First-principles data

With r²SCAN, quasi-harmonic to first order, we obtain for A15 Mo₃Os in Pm3̄n, cubic a mean linear thermal expansion coefficient at 300 K from r2SCAN of 6.5 10⁻⁶/K, a r²SCAN mean coefficient of linear thermal expansion (CLTE) between 300 and 1000 K of 6.9 10⁻⁶/K, a mode-averaged Grüneisen parameter at 300 K calculated with the r²SCAN functional of 2.25 and an isochoric temperature derivative of pressure at 300 K from r2SCAN of 5.90 MPa/K.

Calculations on K₂LiAlAs₂ in Ibam, orthorhombic with r²SCAN+rVV10, quasi-harmonic to first order yield a mean linear thermal expansion coefficient at 300 K from r2SCAN of 21.0 10⁻⁶/K, a mode-averaged Grüneisen parameter at 300 K calculated with the r²SCAN functional of 1.17 and an isochoric temperature derivative of pressure at 300 K from r2SCAN of 1.83 MPa/K.